Formula, Symmetry, Method, Remark, Highest Γ-point phonon frequency [cm-1]
InGa4P2As3, R3m, PET-OMat-S (machine-learned potential), without LO-TO splitting, 353